Computed values

Within r²SCAN, Sc2AsSe (P63/mmc) is found to have a surface energy of the lowest termination of the easiest face of 0.90 J/m² and a work function of the lowest termination of the easiest face of 3.66 eV.
Within r²SCAN+rVV10, tetragonal Tb5SiTe4 (I4/m, tetragonal) is found to have a surface energy of the lowest termination of the easiest face of 0.66 J/m² and a work function of the lowest termination of the easiest face of 3.11 eV.
cubic TaRu3 (Pm-3m, cubic) was studied in r²SCAN, where its surface energy of the lowest termination of the easiest face equals 2.49 J/m² and its work function of the lowest termination of the easiest face equals 4.71 eV.
Within r²SCAN, Sc3Ni2Ga9 (Immm) is found to have a surface energy of the lowest termination of the easiest face of 1.02 J/m² and a work function of the lowest termination of the easiest face of 4.29 eV.
cubic Zr4BN3 (Pm-3m, cubic) was studied in r²SCAN, where its surface energy of the lowest termination of the easiest face equals 1.54 J/m² and its work function of the lowest termination of the easiest face equals 2.26 eV.